Calculated properties

[r2SCAN+rVV10] monoclinic K₂CeSc₂Se₆ (space group C2/m, #12): unit-cell volume (Z = 2) = 638.7 Å³, volume per atom = 29.03 Å³
[HSE06] orthorhombic Ta₃TiCo₂ (space group Fmm2, #42): unit cell volume (Z = 4) = 359.8 Å³
[r2SCAN] tetragonal Sc₃InGa₂ (space group P4/mmm, #123): cell volume V = 118.9 Å³, number of atoms in the cell = 6, volume per atom = 19.81 Å³
[r2SCAN] trigonal Mg₂ZnAs₂ (space group P3m1, #156): volume of the conventional unit cell (5 atoms) = 100.1 Å³
[r2SCAN] KLa3Sc2Ru4As4O5 (space group P4/mmm): conventional cell volume = 322.1 Å³, number of formula units Z = 1
[MACE-MPA-0 (machine-learned potential)] hexagonal ZrSi₂ (space group P6₂22, #180): unit cell volume (9 atoms) = 145.7 Å³
[SevenNet-l3i5 (machine-learned potential)] trigonal GaB₃As₄ (space group P-3m1, #164): cell volume V (Z = 1) = 122.4 Å³
[MACE-MPA-0 (machine-learned potential)] cubic ZnPtSn (space group F-43m, #216): volume of the unit cell (Z = 4) = 242.3 Å³
[MACE-MPA-0 (machine-learned potential)] hexagonal ScCu₂ (space group P6/mmm, #191): conventional cell volume (Z = 1) = 47.86 Å³, volume per atom = 15.95 Å³
[r2SCAN] rhombohedral Au₃Cu₂Sn (space group R32, #155): cell volume V (hexagonal axes, Z = 3) = 328.0 Å³, volume per atom = 18.22 Å³
[r2SCAN] Ti5WAl2 (space group I4/mmm): volume of the unit cell (16 atoms) = 263.2 Å³
[vdW-DF2] rhombohedral K₃B₆O₁₀Br (space group R3m, #160): volume of the conventional unit cell (hexagonal axes) = 819.0 Å³, number of formula units Z = 3, volume per atom = 13.65 Å³
[PBEsol] rhombohedral CdGeN₂ (space group R-3m, #166): unit cell volume (hexagonal axes) = 191.9 Å³, number of formula units Z = 3, volume per atom = 15.99 Å³
[r2SCAN+rVV10] monoclinic Ag₂S₂O₅ (space group C2, #5): volume of the conventional unit cell (36 atoms) = 518.0 Å³
[MACE-MPA-0 (machine-learned potential)] trigonal TlCdBiCl₆ (space group P312, #149): cell volume V (9 atoms) = 309.3 Å³, volume per atom = 34.37 Å³
[LDA] rhombohedral NaHF₂ (space group R-3m, #166): conventional cell volume (hexagonal axes) = 131.4 Å³, number of formula units Z = 3
[PBEsol] orthorhombic VNiAg (space group Imm2, #44): cell volume (6 atoms) = 78.91 Å³
[PET-OMAD-S (machine-learned potential)] trigonal TiWVC₃ (space group P3m1, #156): volume of the unit cell = 57.73 Å³, number of atoms in the cell = 6, volume per atom = 9.622 Å³
[r2SCAN] ZrCoAs (space group F-43m): cell volume (Z = 4) = 195.5 Å³
[PET-OMAD-S+D3(BJ) (machine-learned potential)] yellow InI₃: cell volume V = 596.6 Å³, number of formula units Z = 4, volume per atom = 37.29 Å³
[r2SCAN] tetragonal Li₃Hg (space group P4₁22, #91): conventional cell volume = 282.7 Å³, number of atoms in the cell = 16
[r2SCAN+rVV10] monoclinic ZnSi₂Bi₂ (space group P2₁/c, #14): cell volume (80 atoms) = 2040 Å³, volume per atom = 25.50 Å³
[SevenNet-0 (machine-learned potential)] cubic Eu₃GaO (space group Pm-3m, #221): volume of the conventional unit cell = 122.4 Å³, number of atoms in the cell = 5, volume per atom = 24.47 Å³
[N12] monoclinic RuAl₃ (space group C2/c, #15): unit cell volume (Z = 4) = 239.1 Å³
[SevenNet-0 (machine-learned potential)] CrNbO4 (space group Imm2): cell volume V = 223.8 Å³, number of formula units Z = 2
[r2SCAN+rVV10] orthorhombic Cs(O₂)₄ (space group Immm, #71): volume of the unit cell (18 atoms) = 269.6 Å³, volume per atom = 14.98 Å³
[PBE+D3(BJ)] trigonal NbSSe (space group P3m1, #156): unit cell volume (3 atoms) = 58.11 Å³, volume per atom = 19.37 Å³
[LDA] tetradymite-type Bi₂Te₂Se: cell volume V (hexagonal axes) = 467.8 Å³, number of atoms in the cell = 15
[MACE-MPA-0 (machine-learned potential)] orthorhombic Cs₂CdSe₂ (space group Ibam, #72): unit-cell volume = 799.4 Å³, number of atoms in the cell = 20
[LDA] WMo2NiB3 (space group Cmcm): cell volume = 278.9 Å³, number of formula units Z = 4, volume per atom = 9.960 Å³
[r2SCAN] orthorhombic NbPd₆Cu (space group Amm2, #38): conventional cell volume = 708.4 Å³, number of formula units Z = 6
[SevenNet-l3i5 (machine-learned potential)] cubic HfTaF₆ (space group Fm-3m, #225): cell volume (32 atoms) = 582.5 Å³